Calculated properties

At the optPBE-vdW level, Hf₂Sn₃S₁₀ (hafnium tin sulfide) (space group P-3m1, No. 164) (+5.4% shear strain between [11-20] and [0001]) shows an elastic strain energy of 1.523 meV/atom and a σ_shear of 0.372 GPa.
At the SCAN+rVV10 level, Mn₃Ge (manganese germanide) (space group P6₃/mmc, No. 194) shows a net magnetic moment μ of 1.30 Bohr magnetons per atom. In the lab, Mn3Ge (D0_22, I4/mmm) shows a saturation moment per atom of 0.23 μB (298 K, composition Mn3.4Ge).
According to r2SCAN+U, Li₆Ni₂O₇ (lithium nickel oxide) (space group P-1, No. 2) has a minimum nickel–oxygen bond distance d_min of 1.85 Å and a minimum lithium–oxygen bond distance d_min of 1.87 Å.
At the DFT (r2SCAN) level, SbGa4NAs4 (space group R3m) shows an average volume per atom of 21.6 A^3/atom.
According to r2SCAN+rVV10, PbTmInBr₆ (lead thulium indium bromide) (space group P-31c, No. 163) has an average volume per atom of 36.1 A^3/atom.
At the DD-RSH-CAM level, a Si interstitial in high-temperature clinoenstatite (MgSiO₃) (remark: further charges may be stable) shows an E(4+/2+) - E_VBM of 4.20 eV, an E_CBM - E(4+/2+) of 4.88 eV, an E(2+/0) - E_VBM of 6.08 eV and an E_CBM - E(2+/0) of 3.00 eV.
At the r2SCAN with spin–orbit coupling level, LuBiTe₃ (lutetium bismuth telluride) (space group R3m, No. 160) shows a valence-band spin splitting of 160 meV, a CB spin splitting of 360 meV and a conduction band spin splitting parameter α_c of 3.5 eV Å.
At the DFT (r2SCAN) level, YPd3P2 (space group C2/m) shows a formation energy per atom of -0.95 eV/atom.